compound, symmetry, theory, remark, calculated band gap [eV]
EuPtAgGe2, I-4m2, HSE06, not the ground state, 0.00
Y2Mo2O7, "I41/a, #88", r²SCAN+U, -, 0.87